Computed values

r²SCAN run on 4H-silicon carbide finished: Frohlich binding (hole) = 74 meV, Frohlich binding (electron) = 40 meV
r²SCAN run on GaAl3P4 in P-43m, No. 215 finished: Frohlich binding (hole) = 20 meV, Frohlich binding (electron) = 20 meV
r²SCAN run on M'-yttrium tantalate finished: Frohlich binding (hole) = 262 meV, Frohlich binding (electron) = 234 meV
r²SCAN run on CaO2 (calcium peroxide) in Pna21, No. 33 (remark: The zero-point shift is larger than 1.5 eV, far beyond any that we have tested, so it's doubtful) finished: Frohlich binding (hole) = 476 meV, Frohlich binding (electron) = 295 meV